Calculated properties

formula  symmetry  method  ΔHf [eV atom⁻¹]
RuIrSb₂  P2₁/m  DFT (r2SCAN)  -0.2
GaSbSe  P3m1  r²SCAN+rVV10  -0.4
W₃P  I-42m  PET-OMat-S (machine-learned potential)  -0.1
LiPdPt2B  P-62m  r²SCAN+rVV10  -0.5
MgIn₂Cl₄  Fd-3m  DFT (r2SCAN)  -1.4
Sr₃Os₂Tc₂O₁₂  Cm  DFT (r2SCAN)  -2.0
Re₃Se₃SBr  P-1  r²SCAN+rVV10  -0.5
LiBe₄AlN₄  P2/m  DFT (r2SCAN)  -1.2
ScV₂B₆  P6/mmm  DFT (PBE)  -0.8
SrRuF₅  C2/c  DFT (r2SCAN)  -2.9
KZn4As3  R-3m  r²SCAN+rVV10  -0.4
SmNiO3  Pnma  r²SCAN+U  -2.5
Ni3Ga4Al3  Im-3m  DFT (r2SCAN)  -0.4
BH₃  Pm-3m  DFT-LDA  0.2
InAuPdGe  P3m1  DFT (PBE)  -0.3
FePd₃H  Pm-3m  DFT (r2SCAN)  -0.1
SrAl₂Ga₂  P-3m1  DFT (PBEsol)  -0.2
SrLaFeO₄  I4mm  DFT (r2SCAN)  -2.9
RbMgFeF6  Ima2  r²SCAN+U  -3.2
Na₇Lu₃Ti₂O₁₂  C2/m  hybrid DFT (HSE06)  -2.6
CaTe₂Br  Cmcm  DFT-LDA  -1.2
NiGa2Se2  R3m  DFT (r2SCAN)  -0.4
CoBe₃  P6₃/mmc  DFT (r2SCAN)  -0.2
Zr₃TiNi₄Sn₄  P-43m  DFT (PBEsol)  -0.7
BaLaCuS₃  Cmcm  DFT (r2SCAN)  -2.0
IrSi₃As₃  Cm  r²SCAN+rVV10  -0.4
SrCu₂CdCl₆  P312  r²SCAN+D3  -1.5
P₃O₅F₃  P1  r²SCAN+D4  -2.3
Li2PdCl6  C2/m  vdW-DF-cx  -1.1
Cd(NO₃)Br  Pc  HSE06+D3  -0.6
ZrTaCN  P3m1  DFT (r2SCAN)  -1.2
ThMnNiGe2  I-4m2  DFT (r2SCAN)  -0.6